{"compound": "NaZnBi intermetallic", "space_group": "P4/nmm", "method": "derived from the RPA on formation and cohesion (on PBEsol's orbitals)", "RPA formation energy per Na atom [eV]": -0.83}